DFT results

PBEsol+DMFT gives Mn5Pt [Cmmm] an electronic specific-heat coefficient γ of 72.30 mJ/(mol K²).
r2SCAN meta-GGA predicts that NbFeNiGa [I-4m2] has an E$_{hull}$ of 85 meV atom⁻¹, a cohesion energy of 4.89 eV atom⁻¹, a DOS at E$_F$ of 0.55 per eV per atom, a γ$_{bare}$ of 5.20 mJ/(mol K²) and a mass density of 8.65 g cm⁻³.
r2SCAN meta-GGA gives Sr$_2$Au$_6$SnSi [Pmmn] an E$_{hull}$ of 44 meV atom⁻¹, a cohesion energy of 3.75 eV atom⁻¹, a DOS at E$_F$ of 0.36 per eV per atom, a γ$_{bare}$ of 8.5 mJ/(mol K²), a mass density of 10.56 g cm⁻³ and a formation energy E$_f$ calculated with spin–orbit coupling (SOC) of -0.546 eV atom⁻¹.
r2SCAN meta-GGA gives BaPtGa [P213] an E$_{hull}$ of 0.0 meV atom⁻¹, a cohesion energy of 4.44 eV atom⁻¹, a DOS at E$_F$ of 0.62 per eV per atom, a γ$_{bare}$ of 4.38 mJ/(mol K²), a mass density of 8.23 g cm⁻³ and a formation energy E$_f$ calculated with spin–orbit coupling (SOC) of -0.897 eV atom⁻¹.
r2SCAN+rVV10, harmonic, at constant volume gives half-Heusler HfPtSn (element: Pt) a harmonic phonon specific heat C$_{ph}$ at 298 K using the r2SCAN functional of 72.0 J/(mol K).
r2SCAN meta-GGA predicts that Hf2CoRh [P4/mmm] has an E$_{hull}$ of 38 meV atom⁻¹, a cohesion energy of 6.36 eV atom⁻¹, a DOS at E$_F$ of 0.54 per eV per atom, a γ$_{bare}$ of 5.12 mJ/(mol K²), a mass density of 12.9 g cm⁻³ and a formation energy E$_f$ calculated with spin–orbit coupling (SOC) of -0.650 eV atom⁻¹.
r2SCAN meta-GGA predicts that Y$_5$Ga$_6$ [Cmmm] has an E$_{hull}$ of 2 meV atom⁻¹, a cohesion energy of 4.19 eV atom⁻¹, a DOS at E$_F$ of 0.49 per eV per atom, a γ$_{bare}$ of 12.6 mJ/(mol K²) and a mass density of 5.64 g cm⁻³.
r2SCAN+rVV10 gives Cs$_2$TiCl$_6$ (cesium hexachlorotitanate) [Fm$\bar{3}$m] a lattice vibrational entropy at 50 K of 62.1 J/(mol K), a lattice vibrational entropy at 100 K of 146.7 J/(mol K), a lattice vibrational entropy at 200 K of 270.0 J/(mol K), a lattice vibrational entropy at 298 K of 352.8 J/(mol K), a lattice vibrational entropy at 600 K of 504.9 J/(mol K) and a lattice vibrational entropy at 1000 K of 618.3 J/(mol K).